Q: What does r2SCAN give for YAG (Y3Al5O12) (Ia-3d)?
A: The energy above the convex hull is 0.0 meV atom⁻¹, the atomisation energy per atom is 6.80 eV atom⁻¹ and the calculated density is 4.55 g/cm^3.
As measured, it has a density of 4.56 g/cm³ (298 K, Ce-activated).

Q: What does r2SCAN+rVV10 give for Sn substituting for Al (site 4 of 4) in WMoPtAl9 (P312) (1 in 27)?
A: The DOS within ~0.4 eV of EF is 0.404 states/eV per atom.

Q: What does r2SCAN+U give for SrMnGe2O6 (C2/c) (600 K)?
A: The lattice contribution to the thermal conductivity is 2.5 W/(m·K), the isotope-pure lattice thermal conductivity (LTC) is 2.5 W/(m·K), the κ_lat (grain size 100 nm) is 2.1 W/(m·K), the lattice component of thermal diffusivity is 0.86 mm²/s, the CV per unit volume is 2.91 MJ/(m³ K) and the heat-capacity-weighted anharmonic linewidth (% of frequency) is 4.3.

Task: estimate the r2SCAN+SOC result for L10 NiPd.
Answer: net magnetization 0.60 μ_B/atom